Q: What does r²SCAN+rVV10 give for triclinic Br5 Ga3 (P-1, No. 2)?
A: The crystallographic density Dx is 4.01 g cm⁻³, the energy above the lowest-energy combination of other phases is 26 meV/atom and the atomization energy per atom is 2.82 eV per atom.

Q: What does r²SCAN give for K3LaF6 (P21/c)?
A: The E_f is -3.52 eV per atom.

Q: What does AM05 give for In at the Mg position in cubic Mg1 Rh1 Sb1 (F-43m, No. 216) (substituted fraction x = 1/8)?
A: The electronic density of states near the Fermi level (within about 0.4 eV) is 0.581 states/eV per atom.

Q: What does r²SCAN+rVV10 give for Fm-3m SrCl2(111) on P-4m2 InGaSb2(100) [zincblende (110)]?
A: The separation work is 0.40 J m-2, the shortest film–substrate distance is 2.38 angstrom and the interface dipole is -0.36 eV.

Q: What does r²SCAN+rVV10 give for triclinic C16H32In2N4 (P-1, No. 2)?
A: The conduction-band density-of-states effective mass is 4.5 mₑ, the electron effective density of states (Nc) at 300 K is 2.4e+20 cm⁻³, the energy difference between the first and second conduction bands is 0.26 eV, the hole effective mass mp* is 2.8 mₑ, the hole DOS effective mass is 3.3 mₑ and the effective density of states for holes at T = 300 K is 1.5e+20 cm⁻³.

Q: What does r²SCAN+rVV10 with HSE06 band edges give for B at the Si position in dehydroxylated pyrophyllite (Al2Si4O11) (Wyckoff 2i, at 0.23 0.51 0.7 in direct coordinates) (remark: further charges may be stable)?
A: The acceptor ionization energy (−1/0) is 2.12 eV and the (−1/0) thermodynamic transition level below the conduction band edge is 4.00 eV.

Task: estimate the vdW-DF result for tetragonal Co2 Fe4 Ni1 Pd1 (P4mm, No. 99).
Answer: net magnetization 1.92 Bohr magnetons per atom

Q: What does PET-OMat-S+D3(BJ) (machine-learned potential) give for Na2RbRhCl6 (R3)?
A: The lowest optical phonon frequency at Γ (imaginary shown as negative) is 68.29 cm-1.

Q: What does r²SCAN+rVV10 give for monoclinic C2H8MnN10 (P21, No. 4)?
A: The hole effective mass at 5° from the a axis is 5.8 mₑ, the mh* (5° from c*) is 11 mₑ and the hole effective mass along b is 16 mₑ.

Task: estimate the PET-OMat-S (machine-learned potential) result for FeCu2Au (R-3m).
Answer: lowest optical phonon frequency at Γ (imaginary shown as negative) 56.67 cm-1

Q: What does GGA-PBEsol give for tetragonal Al2 Ga1 La1 Zn1 (I4mm, No. 107) (in the LaZnAl2Si lattice) (remark: doubtful)?
A: The electronic density of states near the Fermi level (within about 0.2 eV) is 0.323 states/eV per atom.

Q: What does GFN1-xTB (tight binding) give for orthorhombic TiS3 (titanium trisulfide) (Cmcm, No. 63) (ε_biax = -1.5% in the (010) plane) (remark: doubtful: it relaxed to a cell whose proportions differ from the given one's by over 8%)?
A: The lowest optical phonon frequency at Γ (imaginary shown as negative) is 95.40 cm-1.

Task: estimate the r²SCAN with HSE06 band edges result for a Ti interstitial in cubic Zn2Ti3O8 (in the growth regime where the defect forms most readily) (remark: further charges may be stable).
Answer: E_form (EF at midgap) -3.66 eV

Q: What does r²SCAN give for CaZrSiF2 (P3m1)?
A: The rigidity modulus is 41 GPa and the Young's modulus is 104 GPa.

Task: estimate the r²SCAN+rVV10 result for triclinic C18H32MnN2O8P2 (P-1, No. 2).
Answer: calculated E_gap 0.79 eV

Q: What does r²SCAN give for tetragonal Ir2 Rh1 Zn5 (I4/mmm, No. 139)?
A: The density of states at the Fermi level is 0.29 per eV per atom.

Task: estimate the r²SCAN result for ScTi14Re5OsB18 (Amm2).
Answer: bulk modulus B0 254 GPa

Q: What does HSE give for tetragonal Al1 Pd2 Sb1 Zr2 (I-42d, No. 122)?
A: The calculated E_gap is 0.81 eV.

Q: What does r²SCAN give for tetragonal Sn1 Y1 Zn2 (P4/mmm, No. 123)?
A: The unscreened free-electron (Drude) plasma energy is 5.68 eV, the first (lowest) plasmon energy is 13.79 eV, the plasmonic quality factor −ε1/ε2 at 633 nm is 0.24, the absorptance averaged over the solar spectrum in the opaque limit is 34 %, the luminous transmittance of a 10 nm thick film is 14 % and the hyperbolic spectral bandwidth Δ(ħω) is 0.00 eV.

Q: What does r²SCAN and r²SCAN+rVV10 give for La3InS6 (Cmc21)?
A: The max. EO coefficient rij is 2.35 pm/V, the maximum electro-optic figure of merit n³r is 35.0 pm/V and the maximum n³r/ε with ε along the applied field is 2.64 pm/V.

Q: What does r²SCAN give for KAlH4 (Pnma)?
A: The rigidity modulus is 7.6 GPa, the Young's modulus is 19.0 GPa, the Poisson's coefficient ν is 0.25, the crystallographic density Dx is 1.28 g cm⁻³, the bulk modulus −V(∂P/∂V) is 12.6 GPa and the elastic anisotropy index Aᵁ is 0.91.
In the lab, it shows a density of 1.24 g/cm³.

Task: estimate the r²SCAN result for monoclinic Ca2 N4 Ta1 Zr1 (P2/m, No. 10).
Answer: number of electrons in occupied 4d states per Zr atom 2.2, Zr 4d-band center vs. EF (occupied states) -4.62 eV, number of electrons in occupied 5d states per Ta atom 2.9, Ta 5d-band center vs. EF (occupied states) -4.88 eV, number of electrons in occupied 2p states per N atom 4.4 and N 2p-band center vs. EF (occupied states) -4.31 eV

Task: estimate the HSE result for Mn at the Si position in amorphous HfSiNO (atomic ratio Hf:Si:N:O = 18.2:18.2:18.2:45.5) (mean of the individual site values) (remark: this method missed its lab check in oxides; a learned potential made the glass).
Answer: -2 → -1 charge transition level above the valence band top, atoms fixed in the relaxed structure of charge state -2 0.88 eV and vertical transition level (-2 → -1), depth below the conduction band minimum 3.50 eV

Q: What does HSE give for a random alloy of Ga0.875Mo0.125N (P63mc)?
A: The calculated E_gap is 0.87 eV.